SrGe2Sb2 (space group C2/m); vdW-DF-cx; volume of the conventional unit cell (Z = 2) 285.4 Å³
Zn2BeO3 (space group Imm2); HSE; unit-cell volume 119.5 Å³; number of atoms in the cell 12
CuMg3SbF5 (space group Amm2); r2SCAN+rVV10; unit-cell volume 298.6 Å³; number of formula units Z 2
In2SeS (space group R3m); PBE+D3(BJ); unit cell volume (hexagonal axes) 329.3 Å³; number of formula units Z 3; volume per atom 27.44 Å³